{"compound": "melt-quenched amorphous hafnium zirconium lanthanum oxide (Zr/(Hf+Zr+La) = 0.1, La/(Hf+Zr+La) = 0.08)", "method": "r2SCAN+rVV10", "remark": "a learned potential made the glass", "electronic dielectric constant": 4.45, "static dielectric constant": 22.0}
{"compound": "F-43m CdSe(110) on Pnnm RuSb2(010)", "method": "r2SCAN+rVV10 with HSE06 band edges", "valence offset (film less substrate) [eV]": -0.662, "conduction offset (film less substrate) [eV]": 0.207}
{"compound": "NaLi2(NH)(NH2)", "space_group": "Pm, monoclinic", "method": "r2SCAN shifted to the HSE06 gap", "refractive index at long wavelengths": 1.71, "electronic permittivity": 2.93, "refractive index at 589 nm": 1.77, "birefringence at long wavelengths": 0.047, "birefringence at 589 nm": 0.086, "onset of direct absorption at 1 per μm [eV]": 2.84}
{"compound": "NbNiSi", "space_group": "Imma, orthorhombic", "method": "MACE-MPA-0 (machine-learned potential)", "formation energy [eV per atom]": -0.66}